DFT results

HSE06 run on beta-trisilicon tetranitride in P63/m, #176, defect pair of a N monovacancy and Ti on the Si site finished: metastable (2+/3+) CTL above the VBM = 0.61 eV, metastable (2+/3+) CTL below the CBM = 5.16 eV, metastable (+/2+) CTL above the VBM = 0.03 eV, metastable (+/2+) CTL below the CBM = 5.75 eV
HSE06 run on monoclinic zirconium oxide, defect pair of C on the O site and C on the O site (remark: a level of C_O–C_O may be missing) finished: metastable (4+/5+) CTL above the VBM = 1.03 eV, metastable (4+/5+) CTL below the CBM = 4.18 eV, metastable (3+/4+) CTL above the VBM = 3.55 eV, metastable (3+/4+) CTL below the CBM = 1.66 eV, metastable (2+/3+) CTL above the VBM = 1.21 eV, metastable (2+/3+) CTL below the CBM = 3.99 eV